Calculated properties

double perovskite Ca2FeSbO6 by r2SCAN+U -> pressure derivative of the band gap 5.0 meV/GPa, computed slope of Eg versus the natural logarithm of volume -0.85 eV, computed direct band gap deformation potential ∂Eg,dir/∂ln V -0.85 eV, logarithmic volume derivative of the magnetic moment 0.01, incompressibility K 170 GPa
rhombohedral Ba3AgNbS6 [#167] by r2SCAN+rVV10 -> pressure derivative of the band gap -24.8 meV/GPa, computed slope of Eg versus the natural logarithm of volume 1.33 eV, computed direct band gap deformation potential ∂Eg,dir/∂ln V 0.97 eV, incompressibility K 53.8 GPa
tetragonal BiSbOS2 [#129] by r2SCAN+rVV10 -> pressure derivative of the band gap -18.5 meV/GPa, computed slope of Eg versus the natural logarithm of volume 1.17 eV, incompressibility K 63.0 GPa
Nd3Ga5O12 garnet by r²SCAN (remark: 4f levels left out) -> pressure derivative of the band gap 34.9 meV/GPa, computed slope of Eg versus the natural logarithm of volume -5.94 eV, computed direct band gap deformation potential ∂Eg,dir/∂ln V -5.94 eV, incompressibility K 170 GPa; vs observed: bulk modulus 166.97 GPa (garnet, cubic, 293 K, adiabatic, from single-crystal elastic constants, ultrasonic pulse)
GdInO3 [P63cm] by r²SCAN -> pressure derivative of the band gap 14.9 meV/GPa, computed slope of Eg versus the natural logarithm of volume -2.29 eV, computed direct band gap deformation potential ∂Eg,dir/∂ln V -3.00 eV, logarithmic volume derivative of the magnetic moment 0.02, incompressibility K 154 GPa
triclinic PdSb2F12 (palladium(II) hexafluoroantimonate) [#2] by r2SCAN+rVV10 -> pressure derivative of the band gap -36.3 meV/GPa, computed slope of Eg versus the natural logarithm of volume 0.76 eV, computed direct band gap deformation potential ∂Eg,dir/∂ln V 0.75 eV, incompressibility K 21.0 GPa
orthorhombic KBaMnO4 [#62] by r2SCAN+U -> pressure derivative of the band gap 10.7 meV/GPa, computed slope of Eg versus the natural logarithm of volume -0.58 eV, logarithmic volume derivative of the magnetic moment 0.10, incompressibility K 53.7 GPa
triclinic K3Cu2HP4O14 [#2] by r²SCAN -> pressure derivative of the band gap -26.2 meV/GPa, computed slope of Eg versus the natural logarithm of volume 0.97 eV, computed direct band gap deformation potential ∂Eg,dir/∂ln V 0.98 eV, logarithmic volume derivative of the magnetic moment 0.01, incompressibility K 36.9 GPa
trigonal MgZnNiF6 [#163] by r2SCAN+U -> pressure derivative of the band gap 13.3 meV/GPa, computed slope of Eg versus the natural logarithm of volume -1.46 eV, computed direct band gap deformation potential ∂Eg,dir/∂ln V -1.41 eV, logarithmic volume derivative of the magnetic moment -0.02, incompressibility K 110 GPa
orthorhombic RbNaNiAs2 [#63] by r²SCAN -> pressure derivative of the band gap -24.3 meV/GPa, computed slope of Eg versus the natural logarithm of volume 0.69 eV, computed direct band gap deformation potential ∂Eg,dir/∂ln V 0.36 eV, incompressibility K 28.5 GPa
TbSF [P4/nmm] by r²SCAN (remark: 4f levels left out) -> pressure derivative of the band gap -24.2 meV/GPa, computed slope of Eg versus the natural logarithm of volume 2.84 eV, computed direct band gap deformation potential ∂Eg,dir/∂ln V 2.84 eV, incompressibility K 117 GPa
monoclinic CuPdF4 [#7] by r²SCAN -> pressure derivative of the band gap -23.7 meV/GPa, computed slope of Eg versus the natural logarithm of volume 1.86 eV, computed direct band gap deformation potential ∂Eg,dir/∂ln V 1.76 eV, logarithmic volume derivative of the magnetic moment 0.11, incompressibility K 78.7 GPa
Sr2ZnP2 [Ibam] by r2SCAN+rVV10 -> pressure derivative of the band gap -19.9 meV/GPa, computed slope of Eg versus the natural logarithm of volume 1.11 eV, computed direct band gap deformation potential ∂Eg,dir/∂ln V 1.17 eV, incompressibility K 56.1 GPa
orthorhombic Ba3GeO [#62] by r2SCAN+rVV10 -> pressure derivative of the band gap -36.9 meV/GPa, computed slope of Eg versus the natural logarithm of volume 1.56 eV, computed direct band gap deformation potential ∂Eg,dir/∂ln V 1.50 eV, incompressibility K 42.3 GPa
monoclinic BiMnF5 [#15] by r2SCAN+U -> pressure derivative of the band gap 33.4 meV/GPa, computed slope of Eg versus the natural logarithm of volume -1.64 eV, computed direct band gap deformation potential ∂Eg,dir/∂ln V -1.37 eV, logarithmic volume derivative of the magnetic moment 0.00, incompressibility K 49.0 GPa
monoclinic Mn3In2Sb3O14 [#12] by r2SCAN+U -> pressure derivative of the band gap 7.2 meV/GPa, computed slope of Eg versus the natural logarithm of volume -1.25 eV, computed direct band gap deformation potential ∂Eg,dir/∂ln V -1.25 eV, logarithmic volume derivative of the magnetic moment 0.11, incompressibility K 174 GPa
tetragonal Ag2SO4 (silver sulphate) [#121] by r²SCAN -> pressure derivative of the band gap -43.9 meV/GPa, computed slope of Eg versus the natural logarithm of volume 1.55 eV, computed direct band gap deformation potential ∂Eg,dir/∂ln V 3.57 eV, incompressibility K 35.2 GPa
trigonal BaGe4O9 (barium tetragermanate) [#150] by r²SCAN -> pressure derivative of the band gap 64.1 meV/GPa, computed slope of Eg versus the natural logarithm of volume -6.34 eV, computed direct band gap deformation potential ∂Eg,dir/∂ln V -6.34 eV, incompressibility K 98.9 GPa
Pr3GeO5(PO4) [P21/c] by r²SCAN (remark: 4f levels left out) -> pressure derivative of the band gap 47.2 meV/GPa, computed slope of Eg versus the natural logarithm of volume -4.96 eV, computed direct band gap deformation potential ∂Eg,dir/∂ln V -4.31 eV, incompressibility K 105 GPa
triclinic C12H12N10NiO4S2 [#2] by r2SCAN+rVV10 -> pressure derivative of the band gap -6.7 meV/GPa, computed slope of Eg versus the natural logarithm of volume 0.10 eV, computed direct band gap deformation potential ∂Eg,dir/∂ln V 0.22 eV, logarithmic volume derivative of the magnetic moment 0.01, incompressibility K 15.6 GPa
triclinic C8H5N5 [#2] by r2SCAN+rVV10 -> pressure derivative of the band gap -58.0 meV/GPa, computed slope of Eg versus the natural logarithm of volume 0.74 eV, computed direct band gap deformation potential ∂Eg,dir/∂ln V 0.66 eV, incompressibility K 12.7 GPa
orthorhombic NaLi2PO4 [#62] by r²SCAN -> pressure derivative of the band gap 92.2 meV/GPa, computed slope of Eg versus the natural logarithm of volume -5.85 eV, computed direct band gap deformation potential ∂Eg,dir/∂ln V -5.85 eV, incompressibility K 63.4 GPa
SnC2O4 [C2/c] by r2SCAN+rVV10 -> pressure derivative of the band gap -68.7 meV/GPa, computed slope of Eg versus the natural logarithm of volume 1.31 eV, computed direct band gap deformation potential ∂Eg,dir/∂ln V 1.29 eV, incompressibility K 19.1 GPa
monoclinic C12H8Cl2MnN4 [#14] by r2SCAN+rVV10 -> pressure derivative of the band gap -162 meV/GPa, computed slope of Eg versus the natural logarithm of volume 2.67 eV, computed direct band gap deformation potential ∂Eg,dir/∂ln V 2.66 eV, logarithmic volume derivative of the magnetic moment 0.03, incompressibility K 16.4 GPa